Calculated properties

## CaCoNiGe2 [I-4m2]
DFT-LDA results
remark: doubtful
formation energy per atom: -0.58 eV per atom